Simulation summary

[r2SCAN] yttrium bismuth oxide (YBiO3) (space group C2/c), for T = 300 K: median mean free path of heat carriers = 11 nm, median velocity of the phonons responsible for heat conduction = 1.7 km s⁻¹, median relaxation time of heat-carrying phonons = 8.7 ps
[r²SCAN+rVV10] indium monoselenide (space group Pnnm), for T = 300 K: median mean free path of heat carriers = 52 nm, median velocity of the phonons responsible for heat conduction = 1.8 km s⁻¹, median relaxation time of heat-carrying phonons = 27 ps
[r2SCAN] zirconium platinum antimonide (Zr3Pt4Sb4) (space group I-42m), for T = 300 K: median mean free path of heat carriers = 100 nm, median velocity of the phonons responsible for heat conduction = 2.1 km s⁻¹, median relaxation time of heat-carrying phonons = 34 ps
[r²SCAN+rVV10] kermesite (Sb2OS2) (space group P-1), at 300 K: median mean free path of heat carriers = 22 nm, median velocity of the phonons responsible for heat conduction = 1.9 km s⁻¹, median relaxation time of heat-carrying phonons = 11 ps
[r2SCAN] CaHfSi2O7 (space group C2), for T = 600 K: median mean free path of heat carriers = 3.0 nm, median velocity of the phonons responsible for heat conduction = 3.1 km s⁻¹, median relaxation time of heat-carrying phonons = 1.0 ps
[r2SCAN] MgCdSi2P4 (space group I-4), for T = 300 K: median mean free path of heat carriers = 270 nm, median velocity of the phonons responsible for heat conduction = 3.1 km s⁻¹, median relaxation time of heat-carrying phonons = 76 ps
[r²SCAN+U] calcium magnesium cobalt oxide (CaMg14CoO16) (space group P4/mmm), for T = 600 K: median mean free path of heat carriers = 67 nm, median velocity of the phonons responsible for heat conduction = 5.8 km s⁻¹, median relaxation time of heat-carrying phonons = 12 ps
[r2SCAN] copper aluminum tin sulfide (CuAlSnS4) (space group Imma), for T = 300 K: median mean free path of heat carriers = 120 nm, median velocity of the phonons responsible for heat conduction = 3.2 km s⁻¹, median relaxation time of heat-carrying phonons = 32 ps
[r²SCAN+U] CrTiAsO6 (space group P-31c), for T = 300 K: median mean free path of heat carriers = 72 nm, median velocity of the phonons responsible for heat conduction = 4.4 km s⁻¹, median relaxation time of heat-carrying phonons = 12 ps
[r2SCAN] FeSi4P4 (space group P1), for T = 600 K: median mean free path of heat carriers = 64 nm, median velocity of the phonons responsible for heat conduction = 4.6 km s⁻¹, median relaxation time of heat-carrying phonons = 13 ps
[r²SCAN+U] magnesium vanadium oxide (Mg4VO5) (space group I4/m), for T = 600 K: median mean free path of heat carriers = 25 nm, median velocity of the phonons responsible for heat conduction = 5.4 km s⁻¹, median relaxation time of heat-carrying phonons = 4.3 ps
[r2SCAN] CuPt-ordered GaAlAs2 (space group R3m), for T = 600 K: median mean free path of heat carriers = 84 nm, median velocity of the phonons responsible for heat conduction = 2.7 km s⁻¹, median relaxation time of heat-carrying phonons = 29 ps
[r2SCAN] yttrium germanide (YGe3) (space group Cmcm), for T = 300 K: median mean free path of heat carriers = 4.3 nm, median velocity of the phonons responsible for heat conduction = 2.0 km s⁻¹, median relaxation time of heat-carrying phonons = 2.8 ps
[r²SCAN+U] chromium tungsten oxide (CrWO4) (space group Cmmm), for T = 600 K: median mean free path of heat carriers = 27 nm, median velocity of the phonons responsible for heat conduction = 3.7 km s⁻¹, median relaxation time of heat-carrying phonons = 6.8 ps
[r2SCAN] layered perovskite calcium pyroniobate (space group P2_1), for T = 300 K: median mean free path of heat carriers = 21 nm, median velocity of the phonons responsible for heat conduction = 3.3 km s⁻¹, median relaxation time of heat-carrying phonons = 5.3 ps
[r2SCAN] half-Heusler TaPtGa, for T = 300 K: median mean free path of heat carriers = 74 nm, median velocity of the phonons responsible for heat conduction = 2.2 km s⁻¹, median relaxation time of heat-carrying phonons = 29 ps
[r2SCAN] lanthanum indate (space group P6_3cm), for T = 600 K: median mean free path of heat carriers = 69 nm, median velocity of the phonons responsible for heat conduction = 2.8 km s⁻¹, median relaxation time of heat-carrying phonons = 23 ps
[r²SCAN+rVV10] Sr4P2Se (space group Fd-3m), for T = 600 K: median mean free path of heat carriers = 17 nm, median velocity of the phonons responsible for heat conduction = 1.9 km s⁻¹, median relaxation time of heat-carrying phonons = 7.8 ps
[r2SCAN] Bi2O2(SeO4) (space group Ccce), for T = 300 K: median mean free path of heat carriers = 2.9 nm, median velocity of the phonons responsible for heat conduction = 2.0 km s⁻¹, median relaxation time of heat-carrying phonons = 2.0 ps
[r2SCAN] YSiBO5 (space group P3_1), for T = 600 K: median mean free path of heat carriers = 5.5 nm, median velocity of the phonons responsible for heat conduction = 3.6 km s⁻¹, median relaxation time of heat-carrying phonons = 1.7 ps
[r²SCAN+U] CoRhAsO6 (space group P-31c), for T = 600 K: median mean free path of heat carriers = 21 nm, median velocity of the phonons responsible for heat conduction = 3.5 km s⁻¹, median relaxation time of heat-carrying phonons = 5.8 ps
[r2SCAN] iridarsenite (IrAs2) (space group P21/c), at 600 K: median mean free path of heat carriers = 65 nm, median velocity of the phonons responsible for heat conduction = 2.8 km s⁻¹, median relaxation time of heat-carrying phonons = 20 ps
[r²SCAN+rVV10] copper zinc aluminum telluride (CuZn2AlTe4) (space group I-42m), for T = 600 K: median mean free path of heat carriers = 100 nm, median velocity of the phonons responsible for heat conduction = 2.1 km s⁻¹, median relaxation time of heat-carrying phonons = 48 ps
[r2SCAN] MgCrO4 (space group Cmcm), at 600 K: median mean free path of heat carriers = 9.4 nm, median velocity of the phonons responsible for heat conduction = 3.3 km s⁻¹, median relaxation time of heat-carrying phonons = 2.9 ps